* cubic Hg6ZrMg (#225): linear response in PBEsol electron-phonon coupling parameter λel-ph 0.57
* tetragonal BiIn4AgNa (#123): linear response in PBEsol electron-phonon coupling parameter λel-ph 1.04
* Ni3InN (Pm-3m): linear response in PBEsol electron-phonon coupling parameter λel-ph 0.31
* tetragonal Be2Rh (#139): linear response in PBEsol electron-phonon coupling parameter λel-ph 0.35